Calculated properties

compound & space group & system & functional & remark & result \\
\hline
Fe9Al2In10 & C2 & - & HSE & - & density of states within about 0.4 eV of the Fermi energy 0.239 states/eV per atom; electron spin polarization in an energy window around EF -4.56 %; largest local magnetic moment (spin contribution) 2.958 Bohr magnetons \\
Zn₅HgSe₆ & #21 & - & r²SCAN & without LO-TO splitting & highest phonon wavenumber at q = 0 (without LO–TO splitting) 226 1/cm \\
Au(001)/PbWO₄(101) (scheelite type) interface & - & - & r2SCAN+rVV10 & this method failed a lab check: a work of adhesion's change between two substrates & reversible work per unit area to separate the interface into two free surfaces 0.53 J/m^2; effective work of adhesion min(W_sep, 2γ_metal) 0.53 J/m^2; angle of contact 128 ° \\
antiperovskite AlPr₃C & - & - & r²SCAN & - & density of states at the Fermi energy 0.40 per eV per atom \\
stannite SnZnAg₂S₄ & - & +1% biaxial strain parallel to (110) & LDA & - & strain-induced change in total energy 1.368 meV atom⁻¹; direction-averaged in-plane stress σip (positive for tension) 1.109 GPa \\
SrP₂ & #11 & - & r²SCAN & - & reflectance (λ = 450 nm) 28 %; reflectance (λ = 550 nm) 25 %; reflectance (λ = 633 nm) 27 %; reflectance (λ = 650 nm) 28 % \\
ScPd on Ga2AsP(110) & - & - & r2SCAN with HSE06 band edges & this method failed its lab check & n-SBH 0.80 eV; p-SBH 1.01 eV \\
Pd₁₂Ca₂Si₇ & #147 & - & r²SCAN & - & Ca-3d N(EF) per eV per Ca atom 0.43; Pd-4d N(EF) per eV per Pd atom 0.20; Si-3p N(EF) per eV per Si atom 0.37 \\